- BeCdSeTe (space group Pmm2): hybrid DFT (HSE06) (remark: doubtful: it includes the strain energy of another functional's geometry) energy of mixing ΔE_mix (reference states: Be2SeTe and Cd2SeTe, both in space group P-4m2) 73.65 meV atom⁻¹